Within r²SCAN, BrGeP in No. 62 is found to have a unit cell volume of 319.4 Å³, a number of atoms in the cell of 12 and a volume per atom of 26.62 Å³. Within r²SCAN, InLa5Sn2 in No. 140 is found to have a volume of the conventional unit cell (32 atoms) of 1076 Å³ and a volume per atom of 33.62 Å³. Within r²SCAN, zircon-type thorium silicate is found to have a unit cell volume (Z = 4) of 323.5 Å³ and a volume per atom of 13.48 Å³. HfTa4Ru5 in P4/mmm was studied in r²SCAN, where its volume of the conventional unit cell equals 159.6 Å³ and its number of atoms in the cell equals 10. TaSi5Ge6 in C222 was studied in GFN1-xTB (tight binding), where its unit cell volume equals 552.1 Å³ and its number of atoms in the cell equals 24. Hg3Ni2Y3 in No. 189 was studied in GGA-PBEsol, where its volume of the conventional unit cell (Z = 1) equals 165.6 Å³ and its volume per atom equals 20.71 Å³. Co3NiGa2 in P-3m1 was studied in GGA-PBEsol, where its cell volume (6 atoms) equals 66.43 Å³ and its volume per atom equals 11.07 Å³. Within GGA-PBEsol, Cr2Ru2N in P4/mmm (remark: doubtful) is found to have a cell volume of 56.05 Å³ and a number of formula units Z of 1. Within r2SCAN+rVV10, RhTl in No. 191 is found to have a cell volume V (6 atoms) of 122.6 Å³. Within r²SCAN, Er3Pd4Al4 in Immm is found to have a unit cell volume of 410.3 Å³ and a number of atoms in the cell of 22. Within GGA-PBE, PPb5 in No. 155 is found to have a unit cell volume (hexagonal axes, 18 atoms) of 520.8 Å³. Cd3Ni2Tb3 in No. 38 was studied in r²SCAN, where its cell volume (16 atoms) equals 348.5 Å³ and its volume per atom equals 21.78 Å³. Within PET-OMAD-S (machine-learned potential), SrPd2Au in R-3m is found to have a unit cell volume (hexagonal axes, 12 atoms) of 266.5 Å³ and a volume per atom of 22.21 Å³. Fr3Cu2Br7 in I4/mmm was studied in r2SCAN+rVV10, where its unit cell volume equals 769.4 Å³, its number of formula units Z equals 2 and its volume per atom equals 32.06 Å³. LaS4Sb in No. 88 was studied in HSE, where its cell volume equals 603.4 Å³ and its number of atoms in the cell equals 24. Within r²SCAN, AgAuLaMg in No. 160 is found to have a cell volume V (hexagonal axes, 12 atoms) of 283.9 Å³.